DFT results

DFT (LDA) predicts that ZrSbSe (Immm) has a volume of the conventional unit cell of 267.4 Å³ and a number of formula units Z of 4. DFT-r2SCAN predicts that Ca2ScTaO6 (P21/c) has a volume of the conventional unit cell of 243.8 Å³, a number of formula units Z of 2 and a volume per atom of 12.19 Å³. rSCAN gives ZrAuAl (F-43m) a volume of the conventional unit cell of 248.8 Å³ and a number of formula units Z of 4. DFT-PBEsol gives Zn₂TlI₅ (C2) a volume of the conventional unit cell (16 atoms) of 613.6 Å³.